Calculated properties

According to r2SCAN+U, the barium platinum plutonium oxide Ba₂PtPuO₆ in C2/m, no. 12 has an E_f of -2.6 eV per atom.
According to Eliashberg theory (on r2SCAN's linear response, with PBEsol's spin-orbit correction), Ir₂Cu intermetallic in P3̄m1, no. 164 has a γ (r2SCAN, with SOC correction if any) of 6.30 mJ/(mol K²), an anisotropic Eliashberg Tc (r2SCAN, with any spin-orbit correction) of 0.0 K, a λep of 0.30, a superconducting transition temperature from isotropic Eliashberg theory of 0.0 K, a λ × mean-squared phonon energy from r2SCAN (SOC correction included, if any) of 98 meV² and a logarithmic average phonon frequency ω_log in r2SCAN, including any spin-orbit correction of 16.9 meV.
According to DFT-PBEsol, Ta₂RhAuCo₂Cd₂ in P4̄m2, no. 115 (+1% biaxial strain parallel to (110)) has a unit-cell edge length a of 4.119 Å, a cell parameter along the c axis of 14.51 Å, a theoretical density of 13.55 g/cm³, a mean distance to the closest neighbouring atom of 2.704 Å, a minimum first-shell distance around Co of 2.636 Å and a distance from Co to its farthest first-shell neighbor of 2.940 Å.
At the r2SCAN+U level, CrSiO3 in C2/c shows a distance between the nearest silicon and oxygen atoms of 1.60 Å and a distance between the nearest chromium and oxygen atoms of 2.01 Å.
At the PET-OMAD-S (machine-learned potential) level, W2As3 in C2/m shows an E_f of -0.1 eV per atom.
According to DFT-HSE06, the barium strontium telluride Ba₂SrTe₃ in Immm, no. 71 has a calculated energy gap of 2.3 eV.
According to DFT-r2SCAN, La2MoCrC3 in Cm has a ρ × λ (worst axis) of 44.9 ×10⁻¹⁶ Ω m².
According to DFT-PBEsol, Ta₃Ni₄ intermetallic in I4/mmm, no. 139 has a volume per atom of 14 Å³/atom.
According to r2SCAN+U+rVV10, BiI3-type FeCl₃ has an incompressibility of 20 GPa.
At the DFT-HSE06 level, the indium self-interstitial (Inᵢ) in wolframite InNbO₄ shows a ZPL for capture of a valence-band hole (initial charge state +2) of 3.70 eV, a lattice reorganization energy λ (h⁺ capture, initial q = +2) of 0.95 eV, an avg. phonon energy (h⁺ capture at q = +2) of 79 meV, a HR factor S, lower limit (h⁺ capture, charge state +2) of 12.1, a classical hole capture barrier from the configuration coordinate diagram (initial charge +2) of 1.99 eV and a luminescence band maximum for radiative capture of a hole by the defect with charge +2 of 2.75 eV.
At the DFT-r2SCAN level, Hf4AuZnN2 in P-6m2 shows a ρ × λ (worst axis) of 67.5 ×10⁻¹⁶ Ω m².
At the DFT-r2SCAN level, CrAlB4 in Immm shows an E_f of -0.2 eV per atom.
According to DFT-r2SCAN, VCrCo intermetallic in P4/nmm, no. 129 has a ρ × λ (worst axis) of 63.8 ×10⁻¹⁶ Ω m².
According to r2SCAN+rVV10, the RbHg₃Cd₃GeAs₃S₁₂ (134̄1) surface in R3, no. 146 (remark: perhaps lowered by a distortion) has an E_surf of 0.6 J/m2.
At the r2SCAN+rVV10 level, the tetragonal AgGaS₂(101)/tetragonal ZnSnP₂(100) interface shows a work per unit area to separate the interface into two free surfaces of 0.69 J/m2, a d_min (film–substrate) of 2.12 Å and an interfacial dipole energy of 0.29 eV.
At the r2SCAN+U level, Ba₄Cr₂WMoO₁₂ in R3̄m, no. 166 shows a Vzz(Mo) of 14.4 ×10²¹ V/m², a Mo quadrupolar asymmetry parameter ηQ of 0.00, a Mo quadrupolar coupling magnitude of 7.68 MHz and a highest nuclear quadrupole resonance frequency of molybdenum of 2.30 MHz.